At the LDA level, elpasolite Rb2KVF6 shows a net magnetic moment of 2.0 μB/formula unit. At the r²SCAN level, Mn3InB (manganese indium boride) [Pm-3m] shows a net magnetic moment of 10.04 μB/formula unit. At the optB86b-vdW level, RuN2O2F4 [C2/m] shows a net magnetic moment of 0.00 μB/formula unit. At the B1WC level, Mg3Mn3Se4Te2 [P3m1] (remark: not the ground state) shows a net magnetic moment of 15.0 μB/formula unit. According to r²SCAN, Al2AsP [P-4m2] has a net magnetic moment of 0.00 μB/formula unit. According to r²SCAN, intermetallic Sc3MgAl12 [Im-3m] has a net magnetic moment of 0.00 μB/formula unit. At the r²SCAN level, RbPaF6 (rubidium protactinium fluoride) [P-31c] shows a net magnetic moment of 0.00 μB/formula unit. According to HSEsol, Ag3SnTe3 (silver tin telluride) [P21/c] has a net magnetic moment of 0.00 μB/formula unit. At the r2SCAN+rVV10 level, cubic CsPbBr3 [Pm-3m] shows a net magnetic moment of 0.00 μB/formula unit. At the HSE06+D3 level, HfSeS2 [P21/m] shows a net magnetic moment of 0.00 μB/formula unit. According to HSE06, Ag3CuIr4(SO4)8 [C2/m] has a net magnetic moment of 0.00 μB/formula unit. According to HSE06, SnGe5Si4 [P1] has a net magnetic moment of 0.00 μB/formula unit.